formula & space group & functional & result \\
\hline
LiNdGe$_2$ & Pnma, No. 62 & r2SCAN & C11 73.9 GPa; C12 41.1 GPa; C13 33.7 GPa; C22 154 GPa; C23 38.1 GPa; C33 128 GPa \\
C$_{15}$H$_{10}$BrNO$_2$ & Cc, No. 9 & r²SCAN+rVV10 & magnitude of e²qQ/h at the Br site 639 MHz; highest ν$_{NQR}$(Br) 320 MHz \\